Task: estimate the PBE+U result for Mg2EuPd9 (R-3m).
Answer: conventional cell volume (hexagonal axes) 649.1 Å³, number of atoms in the cell 36 and volume per atom 18.03 Å³

Task: estimate the PET-OMAD-S (machine-learned potential) result for TiHf2SiO8 (I-4m2, #119).
Answer: conventional cell volume 272.2 Å³ and number of formula units Z 2